Calculated properties

* 4H-AgI, atomically thin sheet, 4L: rVV10 (remark: doubtful) E_vac − E_CBM 4.48 eV
* Ba2O4Si (P2_13): r2SCAN0 optical permittivity ε_opt 2.70, min ω_opt(Γ) -60 1/cm, highest Γ-point phonon frequency including LO–TO splitting 1007 1/cm
* K3O8P2V (P-3m1): r2SCAN+U magnetic moment per atom 0.00 μB/atom
* LaNiCu2Zn (Imm2): r²SCAN abs(C_Q) for Ni 13.1 MHz, highest-frequency Ni NQR line 6.56 MHz, electric field gradient (EFG) V_zz at zinc nuclei 0.96 ×10²¹ V/m², zinc electric field gradient (EFG) asymmetry parameter 0.41, abs(C_Q) for Zn 2.82 MHz, highest-frequency Zn NQR line 0.819 MHz
* C14H32N6 (P-1): r2SCAN+rVV10 stiffness coefficient c45 1.2 GPa, stiffness coefficient c46 0.1 GPa, stiffness coefficient c56 3.4 GPa
* Al7In6 (R-3m): r²SCAN volume 20.9 A^3/atom
* Br2CuFeI2 (P1), +1% equibiaxial strain in (001): PBEsol calculated bandgap energy 0.46 eV
* AcO6Se2Tl (R-3): HSE06 calculated bandgap energy 4.87 eV
* ordered CdTe0.25Se0.75 (R3m): r2SCAN + spin-orbit coupling (remark: The undoped crystal's own electrons and holes change the coefficient by 10 μV/K or more up to 10¹⁹ per cm³ at 600 K and up to 10¹⁹ at 900 K, and the second set's often at heavier doping and lower temperature too. Those values, of which some even have their sign reversed, hang on the gap, and on giving electrons and holes the same relaxation time. r2SCAN usually makes a gap too narrow. HSE06 gives these bands a gap of 0.63 eV) 300 K conductivity-to-relaxation-time ratio (undoped) 0.0061 ×10¹⁸ per Ω m s, 600 K conductivity-to-relaxation-time ratio (undoped) 0.19 ×10¹⁸ per Ω m s, 900 K conductivity-to-relaxation-time ratio (undoped) 0.70 ×10¹⁸ per Ω m s
* AsGeTe2Zr2 (P-4m2): r2SCAN+rVV10 volume 23.7 A^3/atom
* CuF6Ir (P-1): r2SCAN shifted to the HSE06 gap n (λ = 589 nm, E at 39° to a) 2.75, index of refraction at 589 nm for light polarized 40° from the c-axis 3.06, refractive index n for 589 nm light polarised nearly perpendicular to (010) 4.40
* Ge2IrMg (Cmcm): r²SCAN CIELAB lightness L* 74, redness (a*) 2, b* coordinate in CIELAB colour space -2, chroma in the CIE L*a*b* colour space 3
* Bi2Fe3Li5O10 (P1): r2SCAN+U shear elastic modulus 34 GPa, E-modulus 88 GPa
* HfRb3Sc2Te6 (C2/m): r2SCAN+rVV10 electric field gradient (EFG) V_zz at scandium nuclei -0.64 ×10²¹ V/m², scandium electric field gradient (EFG) asymmetry parameter 0.04, abs(C_Q) for Sc 3.41 MHz, highest-frequency Sc NQR line 0.731 MHz, electric field gradient (EFG) V_zz at hafnium nuclei -2.85 ×10²¹ V/m², hafnium electric field gradient (EFG) asymmetry parameter 0.07
* SrMgGe2 (Pnma): r²SCAN Ge 4s PDOS per atom integrated over occupied states 1.6, germanium 4s band centre (filled states only, Fermi level at zero) -9.08 eV, Ge 4p PDOS per atom integrated over occupied states 3.6, germanium 4p band centre (filled states only, Fermi level at zero) -3.13 eV
* Ag2MnSe4Sn (Pmn2_1): r2SCAN+rVV10 (remark: without LO-TO splitting) highest Γ-point phonon frequency 235 1/cm